First-principles data

According to PBEsol+DMFT, CoCu3 (space group Pm-3m, no. 221) has a Sommerfeld constant of 11.212 mJ/(mol K²).
At the PBEsol+DMFT level, Ti2Nb3CN4 (space group P-6m2) shows a Sommerfeld constant of 12.92 mJ/(mol K²).
According to PBEsol+DMFT, rutile niobium dioxide (NbO2) (constrained to the MoO2 lattice) has a Sommerfeld constant of 9.756 mJ/(mol K²).
At the PBEsol+DMFT level, the (010) facet of W4Mo4Cr (space group Fmmm, no. 69) (thickness t = 4.7 Å) shows a Sommerfeld constant of 19.161 mJ/(mol K²).